Simulation summary

We ran r2SCAN meta-GGA on AlRuY2 [P4/mmm, No. 123] and found that its worst-axis ρ0λ is 15.2 ×10⁻¹⁶ Ω m².

We ran r2SCAN meta-GGA on Sc6BS5 [C2/m, No. 12] and found that its worst-axis ρ0λ is 17.0 ×10⁻¹⁶ Ω m².